| formula | space group | theory | D<sub>calc</sub> [g/cm^3] | nearest-neighbor distance averaged over all atoms [Å] | a [Å] | c-axis lattice parameter [Å] | average distance from the Cu site to its 3 nearest neighbors [Å] |
|---|---|---|---|---|---|---|---|
| CuSiO<sub>3</sub> | R-3 | DFT-r2SCAN | 5.241 | 1.809 | 4.718 | 13.77 | 1.998 |